Simulation summary

Task: estimate the HSE06 hybrid DFT result for F-43m InAs(100) on F-43m AlSb(100), fit 2 (remark: this method missed its lab check).
Answer: barrier height for electrons going from AlSb to InAs -1.47 eV
In the lab, the interface of AlSb with InAs shows a conduction band offset of 1.35 eV (AlSb's edge is the higher, 300 K).